{"formula": "La2ZnSi", "sg": "P21/m", "case": "neutral C interstitial, 32-atom cell", "xc": "PBEsol", "average DOS within approximately ±0.4 eV of the Fermi level [states/eV per atom]": 0.914}